Bi3Se4 (space group R-3m, No. 166) / r²SCAN+D4 / density: 7.62 g/cm³ / E_compound − E_competing phases: 78 meV/atom / electronic density of states at the Fermi level N(E_F): 0.38 per eV per atom
H2SiCO (space group Pnma) / r²SCAN+rVV10 / cell volume per atom: 9.7 A^3/atom
cubic C(110)/ScNiSb(110) heterostructure / r²SCAN+rVV10 with HSE06 band edges / valence-band offset (C minus ScNiSb): -0.803 eV / conduction-band offset (C minus ScNiSb): 4.14 eV
C5H5N9 (space group P-1, No. 2) / r²SCAN+rVV10 / electron effective mass: 3.60 m0
ordered Hg0.5Cd0.5Br2 (space group P-4m2, No. 115) / r²SCAN+rVV10 / η of the EFG at Cd: 0.00
ScAl2Si2 (space group P-3m1), (0001) surface, 6.2 Å film / MS2 / N(E) within ~0.2 eV of E_F: 0.492 states/eV per atom
RbNaSO4 (space group P21/m, No. 11) / DFT (r2SCAN) / shortest S–O bond length: 1.48 angstrom / shortest Na–O bond length: 2.33 angstrom / shortest Rb–O bond length: 2.94 angstrom
a-La0.71Zr0.29O1.65 / r²SCAN+rVV10 (remark: a learned potential made the glass) / Cahill-Pohl lower limit to the thermal conductivity at 300 K: 0.78 W m-1 K-1 / high-temperature amorphous limit of thermal conductivity (Cahill–Pohl): 0.85 W m-1 K-1 / v_L: 4.78 km/s / shear wave speed: 2.40 km/s
strontium magnesium fluoride (space group Cmcm, No. 63), holes / HSE06 with spin–orbit coupling (remark: The holes are so heavy that they may hop rather than move in bands, which the calculation assumes) / Seebeck coefficient (1e+18 cm⁻³ doping, 900 K): 900 uV/K / Seebeck coefficient (1e+19 cm⁻³ doping, 900 K): 702 uV/K / Seebeck coefficient (1e+20 cm⁻³ doping, 900 K): 504 uV/K / Seebeck coefficient (1e+21 cm⁻³ doping, 900 K): 305 uV/K
K3BaCu7S6 (space group C2/m, No. 12) / DFT (r2SCAN) / mean phonon frequency ⟨ω⟩ for K atoms: 122 cm-1 / mean phonon frequency ⟨ω⟩ for Ba atoms: 79 cm-1 / mean phonon frequency ⟨ω⟩ for Cu atoms: 130 cm-1 / mean phonon frequency ⟨ω⟩ for S atoms: 231 cm-1
Zr2Ti2In (space group I4/mmm) / DFT (r2SCAN) / closest Ti–Ti contact distance: 2.88 angstrom / closest In–In contact distance: 3.05 angstrom / closest Zr–Zr contact distance: 3.05 angstrom
cuspidine-type Pr4Ga2O9, Si replacing Ga (Si_Ga), 4e Wyckoff site, (x, y, z) = (0.28, 0.69, 0.87) / r²SCAN with HSE06 band edges / number of unpaired electrons in the +1 charge state: 0.00 / number of unpaired electrons in the 0 charge state: 1
Nd2NiPdO5 (space group P2/m, No. 10) / DFT (r2SCAN) / density: 7.57 g/cm³ / E_compound − E_competing phases: 28 meV/atom
CaMg5Sn2 (space group Immm) / DFT (r2SCAN) / 3d-projected local density of states at the Fermi level per eV per calcium atom: 0.33 / 5s-projected local density of states at the Fermi level per eV per tin atom: 0.038 / 5p-projected local density of states at the Fermi level per eV per tin atom: 0.36
Sc2InO (space group Cmcm) / DFT (r2SCAN) / bare conduction-electron plasma energy E_p: 2.77 eV / smallest principal value of unscreened ħω_p: 1.74 eV / lowest plasmon excitation energy: 13.17 eV / percentage of solar radiation absorbed by an opaque slab: 49 % / daylight transmittance of a 10 nm film: 29 % / width of the energy range where the principal components of Re ε differ in sign: 0.00 eV
Na3HgF6 (space group R3, No. 146), at 8 gigapascals / hybrid DFT (HSE06) (remark: doubtful: a missing or small moment may come from starting with too little spin, or none) / calculated E_g: 0.00 eV
Sr3Li2Mg2P4 (space group P-3m1, No. 164) / r²SCAN+SOC / directionally averaged hole effective mass (harmonic mean): 0.470 m0
LiCaPuO5 (space group C2/c) / hybrid DFT (HSE06) / calculated E_g^dir: 3.14 eV
Zr2Mn2In (space group Cmmm) / DFT (r2SCAN) / optical dielectric constant (real part, 633 nm): -0.75 / ε_2 at 633 nm: 23
AgGaSiS4 (space group I-4, No. 82), Ni replacing Ga (Ni_Ga), under the most favorable growth conditions for the defect / r²SCAN with HSE06 band edges (remark: further charges may be stable) / formation energy for E_F in the middle of the band gap: 0.38 eV
UMnO4 (space group Imma, No. 74) / TASK / largest atomic spin magnetic moment: 4.403 Bohr magnetons
SnAs2Se4 (space group Cmcm, No. 63) / DFT (r2SCAN) / calculated E_g^dir: 0.31 eV / calculated E_g (with SOC): 0.00 eV
Al(100)/Ba2SnO4(001), lattice match 2 / r²SCAN+rVV10 with HSE06 band edges (remark: this method failed a lab check: a barrier's change between two metals on one substrate) / n-type Schottky barrier: 0.0831 eV / p-type Schottky barrier: 4.34 eV
Hf3FeCo2 (space group P4/mmm) / MS0 / N(E) within ~0.2 eV of E_F: 0.361 states/eV per atom / spin polarisation of the electronic states near the Fermi level: 44.01 % / largest atomic spin magnetic moment: 1.375 Bohr magnetons